Calculated properties

When Mo5Ta (space group P4/mmm, no. 123) is calculated with DFT (r2SCAN), the states at Fermi level with spin-orbit coupling is 0.50 per eV per atom.
When Bi2SnCd (space group I-42d, no. 122) is calculated with r²SCAN+rVV10, the states at Fermi level with spin-orbit coupling is 0.12 per eV per atom.
We ran DFT (r2SCAN) on Mo2WNb (space group F-43m, no. 216) and found that its states at Fermi level with spin-orbit coupling is 0.47 per eV per atom.
We ran DFT (r2SCAN) on AgPtPd2 (space group R-3m, no. 166) and found that its states at Fermi level with spin-orbit coupling is 1.05 per eV per atom.
We ran DFT (r2SCAN) on Cu3Pt5 (space group Cmmm, no. 65) and found that its states at Fermi level with spin-orbit coupling is 0.79 per eV per atom and its cohesive energy with spin-orbit coupling is 4.80 eV/atom.
We ran DFT (r2SCAN) on Sn2AlTi8 (space group C2/m, no. 12) and found that its states at Fermi level with spin-orbit coupling is 0.70 per eV per atom.
We ran DFT (r2SCAN) on Mg8In3Sn2 (space group Cmmm) and found that its states at Fermi level with spin-orbit coupling is 0.24 per eV per atom.
We ran DFT (r2SCAN) on Bi3AuPd6 (space group C2/m, no. 12) and found that its states at Fermi level with spin-orbit coupling is 0.57 per eV per atom.
We ran DFT (r2SCAN) on IrMg2Si (space group P6_3/mmc, no. 194) and found that its states at Fermi level with spin-orbit coupling is 0.19 per eV per atom and its cohesive energy with spin-orbit coupling is 4.25 eV/atom.
When Pd3Au4Al4 (space group Immm) is calculated with DFT (r2SCAN), the states at Fermi level with spin-orbit coupling is 0.26 per eV per atom.
When PtTh3 (space group Cmcm, no. 63) is calculated with DFT (r2SCAN), the states at Fermi level with spin-orbit coupling is 1.02 per eV per atom.
When CuPt2Ta (space group I4/mmm, no. 139) is calculated with DFT (r2SCAN), the states at Fermi level with spin-orbit coupling is 0.25 per eV per atom and the cohesive energy with spin-orbit coupling is 6.04 eV/atom.
We ran DFT (r2SCAN) on Rh4Zn2GaSn (space group P4/mmm) and found that its states at Fermi level with spin-orbit coupling is 0.16 per eV per atom.
We ran DFT (r2SCAN) on ZnCrHf2 (space group P4/mmm, no. 123) and found that its states at Fermi level with spin-orbit coupling is 0.73 per eV per atom and its cohesive energy with spin-orbit coupling is 4.32 eV/atom.
When PtRh3V4 (space group Pmma, no. 51) is calculated with DFT (r2SCAN), the states at Fermi level with spin-orbit coupling is 0.92 per eV per atom and the cohesive energy with spin-orbit coupling is 5.39 eV/atom.
We ran DFT (r2SCAN) on Pd3Te4 (space group C2/m, no. 12) and found that its states at Fermi level with spin-orbit coupling is 0.44 per eV per atom.
We ran DFT (r2SCAN) on Ga3RuHf2 (space group P6_3/mmc, no. 194) and found that its states at Fermi level with spin-orbit coupling is 0.61 per eV per atom.
When Sn5Co6Dy3 (space group Immm, no. 71) is calculated with DFT (r2SCAN) (remark: 4f levels left out), the states at Fermi level with spin-orbit coupling is 0.62 per eV per atom.
We ran DFT (r2SCAN) on Pt3Co2Cr (space group Cmmm, no. 65) and found that its states at Fermi level with spin-orbit coupling is 0.58 per eV per atom and its cohesive energy with spin-orbit coupling is 4.91 eV/atom.
We ran DFT (r2SCAN) on AuSmGe (space group P6_3mc, no. 186) and found that its states at Fermi level with spin-orbit coupling is 0.21 per eV per atom.
We ran r²SCAN+rVV10 on AgSn2As3 (space group Cc) and found that its states at Fermi level with spin-orbit coupling is 0.016 per eV per atom.
We ran DFT (r2SCAN) on TiV2Sn (space group Ama2) and found that its states at Fermi level with spin-orbit coupling is 0.76 per eV per atom.
When Ag4Bi3InS8 (space group R-3m) is calculated with DFT (r2SCAN), the states at Fermi level with spin-orbit coupling is 0.04 per eV per atom.
We ran r²SCAN+rVV10 on TaCo2Te3 (space group P2_1/m, no. 11) and found that its states at Fermi level with spin-orbit coupling is 0.26 per eV per atom.